Computed values

Compound	Theory	Volume added per dissolved atom [Å³]
Ta in Al at 400 K	r2SCAN meta-GGA	1.89